DFT results

r2SCAN+rVV10 predicts that orthorhombic Ba5As4 (100) [Cmce, no. 64] (As-terminated, with 2 Ba beneath) has an out-of-plane displacement of outer arsenic atoms (positive away from the slab centre) of -0.17 Å.